DFT results

- Li2TiGeO5 (space group Pmn21): DFT (r2SCAN) (remark: without LO-TO splitting) highest-frequency Γ mode without LO–TO splitting 864 1/cm